orthorhombic Re1 Se4 W1 [Pmmn], 2D slab, 1-layer slab / r2SCAN+D3(BJ) / cleaving energy: 0.5 J m-2
CdI2 [P-3m1], sheet, 1 layer / HSE06+D3 / cleaving energy: 0.1 J m-2
BiGaSb$_2$Te$_6$ [P1], freestanding sheet, 2 layers thick / rVV10 / cleaving energy: 0.4 J m-2
ReSSe$_3$W [Pmn2$_1$], freestanding sheet, 2 layers thick / r2SCAN+D3(BJ) (remark: doubtful: the cells may differ in a second way, such as a distortion that only some of them made, so their differences needn't come from the stated change) / cleaving energy: 0.5 J m-2
SSeSi [P2$_1$/c], freestanding sheet, 2 layers thick / PET-OMAD-S+D3(BJ) (machine-learned potential) / cleaving energy: 0.4 J m-2
Hf$_2$S$_5$SeTi [Cm], freestanding sheet, 2 layers thick / HSE06+D3 / cleaving energy: 0.3 J m-2
CdI2-type S$_2$Si, freestanding sheet, number of layers: 1 / PET-OMat-S+D3(BJ) (machine-learned potential) / cleaving energy: 0.3 J m-2
S$_3$Se$_5$Sn$_2$V$_2$ [Cm], freestanding sheet, 2 layers thick / rVV10 / cleaving energy: 0.4 J m-2
Cl$_6$Na$_2$Zr [R-3], freestanding sheet, number of layers: 1 / r2SCAN+D3(BJ) / cleaving energy: 0.2 J m-2
ZrS2 [R-3m], sheet, 2 layers / rVV10 / cleaving energy: 0.4 J m-2
Hf$_3$S$_4$Se$_4$Ti [Cm], freestanding sheet, 2 layers thick / HSE06+D3 / cleaving energy: 0.2 J m-2
I$_2$Mg [R-3m], freestanding sheet, 2 layers thick / r2SCAN+D3(BJ) / cleaving energy: 0.2 J m-2